Computed values

According to r²SCAN+rVV10, Pd$_2$Se$_3$ (R$\bar{3}$m, No. 166) has a volume of the conventional unit cell (hexagonal axes, Z = 6) of 588.8 Å³.

According to DFT-r2SCAN, Mg14AgIn (P4/mmm) has a volume of the conventional unit cell (16 atoms) of 350.1 Å³.